We ran r²SCAN on LaRhPdIn (P-3m1, trigonal) and found that its bulk modulus B is 81 GPa.
We ran r²SCAN on Sc2Zr (C2/m, monoclinic) and found that its bulk modulus B is 67 GPa.